Simulation summary

## A15 Nb3Ga in Pm-3n
DFT-r2SCAN results
unit cell volume (8 atoms): 137.7 Å³
volume per atom: 17.21 Å³

## cubic RbPbCl3
DFT-HSE06 results
unit cell volume: 183.0 Å³
number of atoms in the cell: 5

## lithium titanium oxide (Li8TiO6) in P63cm, no. 185
rigid-ion Morse (force field) results
unit cell volume (30 atoms): 293.1 Å³

## Bi8O8TeS3 in C2/m
MACE-MPA-0 (machine-learned potential) results
unit cell volume (40 atoms): 751.1 Å³